Calculated properties

* potassium trifluorostannate(II) (KSnF3) [R-3, rhombohedral], (10-11) surface, 5.3 Å thin film: DFT-LDA surface ionization energy 5.41 eV